DFT results

[DFT-HSE06] tetragonal Ti3V3C5N (space group P4/mmm): unit cell volume (Z = 1) = 110.5 Å³
[HSEsol] monoclinic SrCa3Ni4(SO4)8 (space group C2): unit cell volume = 1155 Å³, number of atoms in the cell = 96
[DFT-PBEsol] La2NiAg (space group P4/mmm): unit cell volume = 94.18 Å³, number of atoms in the cell = 4
[DFT-PBEsol] Cd2Be2SeTe3 (space group P3m1): unit cell volume (8 atoms) = 211.6 Å³